Calculated properties

1. SrLaSbS$_4$ (Pnma, #62): a learned potential, on a structure that the potential relaxed and DFT didn't volume after relaxation with a machine-learning interatomic potential instead of DFT 24.64 Å3/atom, E$_f$ (MLIP energy and geometry, not DFT-relaxed) -1.723 eV per atom, MLP-predicted formation energy with respect to competing phases for a structure relaxed by the MLP only, without DFT 20 meV atom⁻¹
2. Pd$_2$VSe$_2$ (Ibam, #72): a learned potential, on a structure that the potential relaxed and DFT didn't volume after relaxation with a machine-learning interatomic potential instead of DFT 16.46 Å3/atom, E$_f$ (MLIP energy and geometry, not DFT-relaxed) -0.444 eV per atom, MLP-predicted formation energy with respect to competing phases for a structure relaxed by the MLP only, without DFT 110 meV atom⁻¹
3. CuHg$_2$ (P4/mbm, #127): a learned potential, on a structure that the potential relaxed and DFT didn't volume after relaxation with a machine-learning interatomic potential instead of DFT 18.87 Å3/atom, E$_f$ (MLIP energy and geometry, not DFT-relaxed) 0.132 eV per atom, MLP-predicted formation energy with respect to competing phases for a structure relaxed by the MLP only, without DFT 132 meV atom⁻¹
4. Sc$_4$ZrNb$_3$Al$_6$ (P6mm, #183): a learned potential, on a structure that the potential relaxed and DFT didn't volume after relaxation with a machine-learning interatomic potential instead of DFT 18.44 Å3/atom, E$_f$ (MLIP energy and geometry, not DFT-relaxed) -0.398 eV per atom, MLP-predicted formation energy with respect to competing phases for a structure relaxed by the MLP only, without DFT 17 meV atom⁻¹